formula & symmetry & case & method & mean tensile surface stress (τ11 + τ22)/2 [N/m] \\
\hline
(0001)-oriented NiAs-type titanium monoselenide surface & - & outermost layer a half-occupied layer of Se, subsurface Ti & DFT (r2SCAN) & 1.1 \\
Ti3O5 & C2/m & (20-1) surface, ending in O over Ti2O2 & r2SCAN+U & 2.1 \\
rock-salt TiN & Fm-3m & (111) surface, ending in half a plane of Ti over N & DFT (r2SCAN) & -0.1 \\
(0001)-oriented Ti6O surface & P-31c & outermost layer a half-occupied layer of O, subsurface 3 Ti & DFT (r2SCAN) & 0.7 \\